formula	symmetry	case	functional	remark	result
tetragonal Y<sub>5</sub>Ge<sub>3</sub>	#140	-	r²SCAN	-	electrons outside the atoms per formula unit 0.29
KNa9Tl3	C2/m	-	r²SCAN	-	spin polarisation at Fermi level 23 %
orthorhombic Y<sub>2</sub>RuAuGa<sub>4</sub>	#38	-	r²SCAN	-	colour CIELAB (L*) 77; colour CIELAB (a*) 0.00; colour CIELAB (b*) 3; colour CIELAB (C*) 3
orthorhombic MgB<sub>7</sub>	#74	valence-band holes	HSE06 with spin–orbit coupling	-	highest power factor over relaxation time (300 K) 20 ×10¹⁰ W/(m K² s); highest power factor over relaxation time (600 K) 37 ×10¹⁰ W/(m K² s); highest power factor over relaxation time (900 K) 51 ×10¹⁰ W/(m K² s)
tetragonal CoRu<sub>2</sub>Pd	#123	-	MACE-MPA-0 (machine-learned potential)	without LO-TO splitting	top optical phonon 196 cm⁻¹
tetragonal BeAl<sub>2</sub>SiN<sub>4</sub>	#121	Al<sub>Si</sub>, optimal growth conditions for forming the defect	r²SCAN with HSE06 band edges	further charges may be stable	formation energy with Fermi level in mid gap 1.20 eV
glassy In–Mg–Sn–W–O (13.6 at.% In, 9.9 at.% Mg, 7 at.% Sn, 6.3 at.% W and 63.2 at.% O)	-	-	r²SCAN+rVV10	a learned potential made the glass; this method failed its lab check; its conductivities tend to be low	Allen-Feldman thermal conductivity at 300 K 0.731 W/(m K); thermal diffusivity at 300 K 0.296 mm²/s
tetragonal CdFePa<sub>2</sub>O<sub>8</sub>	#82	-	HSE06	-	calculated band gap 1.75 eV
hexagonal Hf<sub>5</sub>Sn<sub>3</sub>Se	#193	-	r²SCAN	-	mean Bader basin volume (Hf) 16.5 Å³; mean Bader basin volume (Sn) 27.9 Å³; mean Bader basin volume (Se) 21.3 Å³
ScAg5As	P4/mmm	+1% biaxial strain in the (001) plane	SevenNet-l3i5 (machine-learned potential)	-	volume 20.0 Å³ per atom
monoclinic YBiS<sub>3</sub>	#5	ISPIN = 1	r²SCAN+rVV10	-	volume 23.4 Å³ per atom
AgAu15In4	P4/mmm	-	r²SCAN	-	states at the Fermi level 0.32 per eV per atom
monoclinic KCoInCl<sub>6</sub>	#5	-	r²SCAN+U+rVV10	-	electron mass (along b) 11 m_e; electron mass (along a) 33 m_e
Rb2NiAuO4	Cm	-	r²SCAN+U	-	energy above hull 7 meV/atom; density 4.93 g/cm³; formation energy with spin-orbit coupling -1.103 eV/atom
tetragonal MgAg<sub>4</sub>Au<sub>4</sub>	#139	-	r²SCAN	-	colour CIELAB (L*) 92; colour CIELAB (a*) -2; colour CIELAB (b*) 22; colour CIELAB (C*) 22
monoclinic GaVO<sub>4</sub>	#13	-	HSE06	-	energy of formation -2.16 eV per atom